{"formula": "Al3 Ba2 Pd1", "sg": "P6_3/mmc", "xc": "r2SCAN", "volume of the unit cell (Z = 2) [Å³]": 306.2, "volume per atom [Å³]": 25.52}